DFT (r2SCAN) predicts that Sc3Zr3FeSb2 in P-62m has a quadrupole coupling size (Sb) of 16.2 MHz and a highest NQR line (Sb) of 4.86 MHz.